{"compound": "LaO2", "space_group": "C2/m", "method": "LDA", "lowest optical phonon at the zone centre (negative if imaginary) [cm⁻¹]": 106.3}
{"compound": "BaBr3Cs", "space_group": "#62", "method": "PBEsol", "lowest optical phonon at the zone centre (negative if imaginary) [cm⁻¹]": 17.28, "mean electronic relative permittivity": 3.091, "long-wavelength refractive index (mean over directions)": 1.758}
{"compound": "MgGa2Se4", "space_group": "P-42m", "method": "HSE06", "lowest optical phonon at the zone centre (negative if imaginary) [cm⁻¹]": 82.03}
{"compound": "Ni6SnW", "space_group": "#123", "method": "r2SCAN", "lowest optical phonon at the zone centre (negative if imaginary) [cm⁻¹]": 108.8}
{"compound": "O5SrTeZn", "space_group": "#15", "method": "PET-OMat-S (machine-learned potential)", "lowest optical phonon at the zone centre (negative if imaginary) [cm⁻¹]": 58.33}
{"compound": "FeIr7", "space_group": "#225", "system": "at p = 15 GPa", "method": "HISS", "remark": "not the ground state", "lowest optical phonon at the zone centre (negative if imaginary) [cm⁻¹]": 111.6}
{"compound": "BiIn2SbSe4", "space_group": "#10", "system": "(001) in-plane biaxial strain of +0.8%", "method": "PET-OMAD-S (machine-learned potential)", "lowest optical phonon at the zone centre (negative if imaginary) [cm⁻¹]": 41.83}
{"compound": "IO6Sr2Tl", "space_group": "#146", "method": "r2SCAN+D3(BJ)", "lowest optical phonon at the zone centre (negative if imaginary) [cm⁻¹]": 63.28, "mean electronic relative permittivity": 3.838, "long-wavelength refractive index (mean over directions)": 1.959, "birefringence (extraordinary less ordinary index)": -0.029}
{"compound": "AlCaSr", "space_group": "#129", "method": "HSE06", "lowest optical phonon at the zone centre (negative if imaginary) [cm⁻¹]": 74.27}
{"compound": "CaNiZnAl2", "space_group": "I4mm", "system": "on the lattice of SrNiZnAl2", "method": "HISS", "lowest optical phonon at the zone centre (negative if imaginary) [cm⁻¹]": 110.2}
{"compound": "CuTa2W2", "space_group": "#139", "method": "PET-OMat-S (machine-learned potential)", "lowest optical phonon at the zone centre (negative if imaginary) [cm⁻¹]": 93.20}
{"compound": "AgS2Y", "space_group": "#156", "method": "PET-OMAD-S (machine-learned potential)", "lowest optical phonon at the zone centre (negative if imaginary) [cm⁻¹]": 70.85, "mean lattice thermal conductivity at 300 K [W/(m K)]": 1.288, "lattice thermal conductivity across the c axis at 300 K [W/(m K)]": 1.530, "lattice thermal conductivity along the c axis at 300 K [W/(m K)]": 0.803, "mean lattice thermal conductivity at 300 K with a single isotope of each element [W/(m K)]": 1.290}
{"compound": "Al2AsGa3Sb4", "space_group": "#44", "system": "uniaxially strained by -1.5% along [010]", "method": "PET-OMat-S (machine-learned potential)", "lowest optical phonon at the zone centre (negative if imaginary) [cm⁻¹]": 45.15}
{"compound": "RhPtNiGa", "space_group": "F-43m", "method": "LDA", "lowest optical phonon at the zone centre (negative if imaginary) [cm⁻¹]": 138.2}
{"compound": "Mg5Te6Zn", "space_group": "#162", "system": "uniaxially strained by -2% along [0001]", "method": "HSE06", "lowest optical phonon at the zone centre (negative if imaginary) [cm⁻¹]": 55.45}
{"compound": "Sr3InO", "space_group": "Pm-3m", "system": "+2% biaxial strain in the (001) plane, other dimensions held", "method": "r2SCAN", "lowest optical phonon at the zone centre (negative if imaginary) [cm⁻¹]": 79.11, "resistivity from phonons at 300 K (in the basal plane) [μΩ cm]": 71.73, "resistivity from phonons at 300 K (along c) [μΩ cm]": 66.65, "electron-phonon coupling constant λ": 0.466, "electrons' mean free path at 300 K [nm]": 4.101}
{"compound": "Al3In3NP5", "space_group": "#156", "system": "at p = 1.5 GPa", "method": "PET-OMat-S (machine-learned potential)", "lowest optical phonon at the zone centre (negative if imaginary) [cm⁻¹]": 36.59}
{"compound": "BiIn2S6Sb", "space_group": "#31", "method": "MACE-MPA-0 (machine-learned potential)", "lowest optical phonon at the zone centre (negative if imaginary) [cm⁻¹]": 13.70}
{"compound": "hexagonal B2Nb", "system": "(10-10) in-plane biaxial strain of +0.8%", "method": "PBEsol+SOC", "lowest optical phonon at the zone centre (negative if imaginary) [cm⁻¹]": 416.2}
{"compound": "Pd4Ru2Sc3Zr3", "space_group": "#139", "system": "(110) in-plane biaxial strain of +0.8%", "method": "PBEsol", "lowest optical phonon at the zone centre (negative if imaginary) [cm⁻¹]": 71.11}
{"compound": "CdMgSSe", "space_group": "#160", "system": "(0001) in-plane biaxial strain of -2.25%", "method": "r2SCAN", "lowest optical phonon at the zone centre (negative if imaginary) [cm⁻¹]": 49.19, "mean lattice thermal conductivity at 300 K [W/(m K)]": 9.164, "lattice thermal conductivity across the c axis at 300 K [W/(m K)]": 9.892, "lattice thermal conductivity along the c axis at 300 K [W/(m K)]": 7.709, "mean lattice thermal conductivity at 300 K with a single isotope of each element [W/(m K)]": 9.471}
{"compound": "BrCl3KNa2Tl", "space_group": "#6", "system": "(001) biaxial strain, ε_∥ = +3%, ε_⊥ = 0", "method": "HSE06", "lowest optical phonon at the zone centre (negative if imaginary) [cm⁻¹]": 39.72}
{"compound": "C2F6O3", "space_group": "#2", "system": "at p = 6 GPa", "method": "HSE06+D3(BJ)", "lowest optical phonon at the zone centre (negative if imaginary) [cm⁻¹]": 59.59}
{"compound": "Cs2H6Pd", "space_group": "#225", "method": "MACE-MPA-0 (machine-learned potential)", "lowest optical phonon at the zone centre (negative if imaginary) [cm⁻¹]": 57.59}